First-principles data

GaFe (Pm-3m) | r²SCAN (remark: doubtful: it relaxed to a cell whose proportions differ from the given one's by over 8%) | net magnetic moment: 2.26 μB/formula unit